When Li5Cu(PO4)2 in Pm is calculated with r2SCAN shifted to the HSE06 gap, the photon energy hν at the 1 per micron onset of direct absorption is 4.95 eV, the computed absorption edge offset above Eg is 0.78 eV, the photon energy hν at the 10 per micron onset of direct absorption is 7.07 eV, the α_dir(589 nm) is 0.00 per μm and the photovoltaic efficiency limit of a 0.5 μm film from direct optical transitions is 0.0 %.
When NaCa2SbBr8 in P2/m is calculated with r2SCAN+rVV10 shifted to the HSE06 gap, the photon energy hν at the 1 per micron onset of direct absorption is 3.16 eV, the computed absorption edge offset above Eg is 0.01 eV, the photon energy hν at the 10 per micron onset of direct absorption is 3.50 eV, the α_dir(589 nm) is 0.00 per μm and the photovoltaic efficiency limit of a 0.5 μm film from direct optical transitions is 3.0 %.
We ran r2SCAN+U+rVV10 shifted to the HSE06 gap on CsSrVBr6 in P312 and found that its photon energy hν at the 1 per micron onset of direct absorption is 2.93 eV, its computed absorption edge offset above Eg is 0.15 eV, its photon energy hν at the 10 per micron onset of direct absorption is 4.94 eV, its α_dir(589 nm) is 0.00 per μm and its photovoltaic efficiency limit of a 0.5 μm film from direct optical transitions is 3.5 %.
When Ba3AlS4Br in Pnma is calculated with r2SCAN+rVV10 shifted to the HSE06 gap, the photon energy hν at the 1 per micron onset of direct absorption is 4.58 eV, the computed absorption edge offset above Eg is 0.46 eV, the photon energy hν at the 10 per micron onset of direct absorption is 4.86 eV, the α_dir(589 nm) is 0.00 per μm and the photovoltaic efficiency limit of a 0.5 μm film from direct optical transitions is 0.0 %.
When BaBi2F12 in P1 is calculated with r2SCAN+rVV10 shifted to the HSE06 gap, the photon energy hν at the 1 per micron onset of direct absorption is 4.77 eV, the computed absorption edge offset above Eg is 0.15 eV, the photon energy hν at the 10 per micron onset of direct absorption is 5.10 eV, the α_dir(589 nm) is 0.00 per μm and the photovoltaic efficiency limit of a 0.5 μm film from direct optical transitions is 0.0 %.
We ran r2SCAN+rVV10 shifted to the HSE06 gap on Bi4Po2O9Br2 in P4mm and found that its photon energy hν at the 1 per micron onset of direct absorption is 3.60 eV, its computed absorption edge offset above Eg is 0.85 eV, its photon energy hν at the 10 per micron onset of direct absorption is 4.21 eV, its α_dir(589 nm) is 0.00 per μm and its photovoltaic efficiency limit of a 0.5 μm film from direct optical transitions is 1.2 %.
When C2H4Ba2F2O6S2 in P21/c is calculated with r2SCAN+rVV10 shifted to the HSE06 gap, the photon energy hν at the 1 per micron onset of direct absorption is 8.33 eV, the computed absorption edge offset above Eg is 0.50 eV, the photon energy hν at the 10 per micron onset of direct absorption is 8.91 eV, the α_dir(589 nm) is 0.00 per μm and the photovoltaic efficiency limit of a 0.5 μm film from direct optical transitions is 0.0 %.
When KNaCoCl4 in P21/m is calculated with r2SCAN+U+rVV10 shifted to the HSE06 gap, the photon energy hν at the 1 per micron onset of direct absorption is 4.77 eV, the computed absorption edge offset above Eg is 0.03 eV, the photon energy hν at the 10 per micron onset of direct absorption is 5.64 eV, the α_dir(589 nm) is 0.00 per μm and the photovoltaic efficiency limit of a 0.5 μm film from direct optical transitions is 0.0 %.
When Sr3GeS4 in Pmn21 is calculated with r2SCAN+rVV10 shifted to the HSE06 gap, the photon energy hν at the 1 per micron onset of direct absorption is 2.78 eV, the computed absorption edge offset above Eg is 0.01 eV, the photon energy hν at the 10 per micron onset of direct absorption is 3.39 eV, the α_dir(589 nm) is 0.00 per μm and the photovoltaic efficiency limit of a 0.5 μm film from direct optical transitions is 7.3 %.
We ran r2SCAN shifted to the HSE06 gap on hexagonal monocalcium aluminate and found that its photon energy hν at the 1 per micron onset of direct absorption is 6.56 eV, its computed absorption edge offset above Eg is 0.56 eV, its photon energy hν at the 10 per micron onset of direct absorption is 7.23 eV, its α_dir(589 nm) is 0.00 per μm and its photovoltaic efficiency limit of a 0.5 μm film from direct optical transitions is 0.0 %.
We ran r2SCAN+rVV10 shifted to the HSE06 gap on CuC8H16S4Br in I4 and found that its photon energy hν at the 1 per micron onset of direct absorption is 4.04 eV, its computed absorption edge offset above Eg is 0.15 eV, its photon energy hν at the 10 per micron onset of direct absorption is 5.34 eV, its α_dir(589 nm) is 0.00 per μm and its photovoltaic efficiency limit of a 0.5 μm film from direct optical transitions is 0.0 %.
When HgVBr2 in P2/c is calculated with r2SCAN+U+rVV10 shifted to the HSE06 gap, the photon energy hν at the 1 per micron onset of direct absorption is 3.11 eV, the computed absorption edge offset above Eg is 0.48 eV, the photon energy hν at the 10 per micron onset of direct absorption is 3.17 eV, the α_dir(589 nm) is 0.00 per μm and the photovoltaic efficiency limit of a 0.5 μm film from direct optical transitions is 3.1 %.
When NaTl(BH4)2 in R-3m is calculated with r2SCAN shifted to the HSE06 gap, the photon energy hν at the 1 per micron onset of direct absorption is 5.80 eV, the computed absorption edge offset above Eg is 0.81 eV, the photon energy hν at the 10 per micron onset of direct absorption is 5.91 eV, the α_dir(589 nm) is 0.00 per μm and the photovoltaic efficiency limit of a 0.5 μm film from direct optical transitions is 0.0 %.
We ran r2SCAN shifted to the HSE06 gap on bismuth tetratitanate in C2/m and found that its photon energy hν at the 1 per micron onset of direct absorption is 4.19 eV, its computed absorption edge offset above Eg is 0.66 eV, its photon energy hν at the 10 per micron onset of direct absorption is 4.48 eV, its α_dir(589 nm) is 0.00 per μm and its photovoltaic efficiency limit of a 0.5 μm film from direct optical transitions is 0.0 %.
We ran r2SCAN+rVV10 shifted to the HSE06 gap on Rb3DyHo2S6 in C2/m (remark: 4f levels left out) and found that its photon energy hν at the 1 per micron onset of direct absorption is 3.90 eV, its computed absorption edge offset above Eg is 0.70 eV, its photon energy hν at the 10 per micron onset of direct absorption is 3.96 eV, its α_dir(589 nm) is 0.00 per μm and its photovoltaic efficiency limit of a 0.5 μm film from direct optical transitions is 0.1 %.
When BiCrO4Cl in C2/m is calculated with r2SCAN shifted to the HSE06 gap, the photon energy hν at the 1 per micron onset of direct absorption is 3.36 eV, the computed absorption edge offset above Eg is 0.19 eV, the photon energy hν at the 10 per micron onset of direct absorption is 3.52 eV, the α_dir(589 nm) is 0.00 per μm and the photovoltaic efficiency limit of a 0.5 μm film from direct optical transitions is 1.8 %.